Simulation summary

## NbTcP (Pnma, #62)
DFT (r2SCAN) results
unscreened Drude ħω_p: 3.22 eV
lowest principal unscreened plasma frequency: 2.81 eV
energy of the lowest plasmon mode: 22.63 eV
fraction of incident sunlight absorbed by an opaque specimen: 41 %
T_lum (film thickness 10 nm): 16 %
hyperbolic bandwidth: 0.00 eV

## BaSrSi4 (C222_1, #20)
DFT (r2SCAN) results
absorption cross section per unit volume of a small sphere in water from 400 to 700 nm: 11 μm²/μm³
absorption cross section per unit volume of a small sphere in water from 700 to 1350 nm: 2.0 μm²/μm³

## V4ZnAl (P4/mmm, #123)
DFT (r2SCAN) results
density of electronic states at εF: 0.54 per eV per atom

## Fe2RuGa (P4/mmm)
DFT (r2SCAN) results
cell volume per atom: 13.0 Å³ per atom